First-principles data

According to r²SCAN with HSE06 band edges, V_Mg in MgAl₂TiO₆ (space group #146) has a PL band width W(300 K) for electron capture by the -1 state of 0.78 eV.
According to hybrid DFT (HSE06), wurtzite-derived BeSiN₂ has a theoretical minimum direct energy gap of 6.67 eV and a theoretical band gap with SOC of 6.50 eV.
According to DFT (r2SCAN), Ge₂₄Se₇₆ glass (remark: a learned potential made the glass) has a static dielectric constant ε_0 of 7.466.
At the DFT (r2SCAN) level, HoZnAsO (space group P4/nmm) shows an occupation n_4p per As atom of 4.5, a VBM-referenced center of mass of the occupied As 4p partial DOS of -2.80 eV, an occupation n_2p per O atom of 4.9 and a VBM-referenced center of mass of the occupied O 2p partial DOS of -4.50 eV.
At the DFT (r2SCAN) level, double perovskite Sr₂AlSbO₆ shows a mean atomic volume of 11.7 Å³ per atom.
According to r²SCAN with HSE06 band edges, interstitial Ta in Ta2O5 (space group Cm) (remark: further charges may be stable) has a (5+/3+) charge transition level above the VBM of 3.64 eV, a (5+/3+) charge transition level below the CBM of 0.99 eV, a (3+/1+) charge transition level above the VBM of 4.09 eV and a (3+/1+) charge transition level below the CBM of 0.54 eV.
At the r²SCAN+rVV10 level, SrCaRu (space group #12) shows a layer thickness z_max − z_min from atomic coordinates of 4.82 Å, a bulk interlayer spacing of 7.76 Å and a d_min (interlayer, atom to atom) of 4.13 Å.
At the hybrid DFT (HSE06) level, Pt_Hf in Hf₃₃.₃₃O₆₆.₆₇ glass (mean over sites) (remark: this method missed its lab check; a learned potential made the glass; only 3 of 6 sites gave a value) shows a vertical level position in the gap measured from E_V, charge change -2 to -3 of 5.67 eV and a vertical transition level (-2 → -3), depth below the conduction band minimum of -0.04 eV.
At the r²SCAN+U+rVV10 level, KCuCoBr5 (space group C2/c) shows a mean atomic volume of 28.5 Å³ per atom.
At the r²SCAN+rVV10 level, RbTlIn₂Br₄ (space group #10) shows an occupation n_4p per Rb atom of 6.0, a VBM-referenced center of mass of the occupied Rb 4p partial DOS of -10.52 eV, an occupation n_6s per Tl atom of 1.9, a VBM-referenced center of mass of the occupied Tl 6s partial DOS of -4.48 eV, an occupation n_6p per Tl atom of 0.8 and an occupation n_5s per In atom of 1.9.
At the r²SCAN+rVV10 level, C9H14F5PSe (space group P-1) shows an energy above the ground-state hull of 234 meV atom⁻¹, an energy of cohesion of 4.24 eV/atom and a ρ_calc of 1.84 g/cm³.
At the DFT (r2SCAN) level, YZr2NiCu2Al3 (space group Amm2) (remark: metallic, and in good metals electrons carry most of the heat) shows a Pugh's ratio B/G of 1.96, a longitudinal sound velocity of 5.85 km s⁻¹, a transverse speed of sound of 3.23 km s⁻¹, a v_m of 3.60 km s⁻¹, a T_D of 416 K and a lower limit of lattice thermal conductivity of 1.0 W/(m K).
At the DFT (r2SCAN) level, TaMoIr6 (space group P-6m2) shows a real relative permittivity (n² − k²) at 633 nm of 19 and an imaginary dielectric function ε_2(633 nm) of 36.
According to DFT (r2SCAN), HfZr₂N₃ (space group #164) has a Δ_SC of 2.1 meV, a superconducting gap spread of 45 %, a λ_L of 33 nm, a coherence length of 52 nm, a phonon-enhanced Sommerfeld coefficient of 8.3 mJ/(K² mol of formula units) and a N_↑(E_F) + N_↓(E_F) of 0.32 per eV per atom.
According to DFT (r2SCAN), Ag₂Ga₂Se₃S (space group #5) has a mean phonon frequency ⟨ω⟩ for Ag atoms of 71 cm⁻¹, a mean phonon frequency ⟨ω⟩ for Ga atoms of 174 cm⁻¹, a mean phonon frequency ⟨ω⟩ for Se atoms of 154 cm⁻¹ and a mean phonon frequency ⟨ω⟩ for S atoms of 258 cm⁻¹.
At the DFT (r2SCAN) level, a (101̄0) slab of ordered Mg₀.₅Zn₀.₅O (space group #156) shows a surface formation energy of 1.31 J m-2.
At the DFT (r2SCAN) level, Cu₂V₂O₇ (space group #2) shows a one-dimensional rms displacement of Cu atoms at 0 K of 0.044 Å, a one-dimensional rms displacement of V atoms at 0 K of 0.039 Å and a one-dimensional rms displacement of O atoms at 0 K of 0.062 Å.
According to DFT (r2SCAN), Nb2FePt9 (space group P4/mmm) has a net spin moment of 0.00 μB/atom.
According to DFT (LDA), a (112) slab of Sr₄PtBO₃N (space group #129) has a vacuum work function of 2.41 eV.
According to r²SCAN+rVV10, Tl₃ScPu₂Se₆ (space group #12) has a theoretical minimum direct energy gap of 0.86 eV and a theoretical band gap with SOC of 0.69 eV.
According to r²SCAN shifted to the HSE06 gap, matlockite-type PbBrF has an ordinary refractive index at 589 nm of 2.32 and a refractive index n in the crystallographic c direction at λ = 589 nm of 2.12.
According to r²SCAN+rVV10, KLiTlBi (space group R3m) has an energy above the ground-state hull of 27 meV atom⁻¹, an energy of cohesion of 2.26 eV/atom, a ρ_calc of 5.84 g/cm³ and a ΔE_f with SOC of -0.398 eV/atom.
According to r²SCAN+rVV10, NaReH₂Cl₈ (space group #2) has a m_h* at 3° from [110] of 1.1 m_0 and a m_h* at 3° from [11̄0] of 4.6 m_0.
According to DFT (r2SCAN), MgInCrS₄ (space group #74) has a splitting between the top valence band and the next same-spin band of 0.04 eV.
At the DFT (PBEsol) level, MnPt₆In (space group #123) shows a mean atomic volume of 15.2 Å³ per atom.
At the vdW-DF-cx level, B27 FeB shows an elastic tensor component C33 of 536 GPa, an elastic tensor component C44 of 209 GPa and an elastic tensor component C66 of 207 GPa.
According to r²SCAN shifted to the HSE06 gap, Gd₃Al₄AmO₁₂ (space group #6) has a direct optical absorption onset E_onset at 1 μm⁻¹ of 3.61 eV, a theoretical optical absorption onset relative to E_g of 0.34 eV, a direct optical absorption onset E_onset at 10 μm⁻¹ of 3.66 eV, a direct contribution to the absorption coefficient at 589 nm of 0.00 per μm and a η_max of an ideal 0.5 μm thick solar cell (direct transitions only) of 0.8 %.
According to hybrid DFT (HSE06), HfSi2 (space group P6222) (on the lattice of VSi2) has a lowest q = 0 optical phonon frequency ν_opt (minus sign if imaginary) of 109.7 cm⁻¹.
According to DFT (r2SCAN), Ti₅VPd₄ (space group #123) has a mean Bader charge on titanium atoms of 1.15 e, a mean Bader charge on vanadium atoms of -0.65 e and a mean Bader charge on palladium atoms of -1.28 e.
According to r²SCAN+U, Mg₂NiO₃ (space group #164) has a VBM offset between the two spin channels of 0.46 eV and a width of the fully spin-polarized energy window above the CBM of 0.46 eV.
According to hybrid DFT (HSE06), Hf2SnC MAX phase (space group P63/mmc) has an E_f of -0.84 eV/atom.
According to DFT (r2SCAN), Hf₄WN₄ (space group #87) (+1.2% biaxial strain in the (100) plane) has a mean atomic volume of 12.4 Å³ per atom.